First-principles data

1. Cr3As in Pm-3n, neutral Cr-on-As antisite, 32-atom cell: PBEsol mean outward shift of the defect site's first shell of neighbours -0.019 Å, largest shift of a host atom 0.021 Å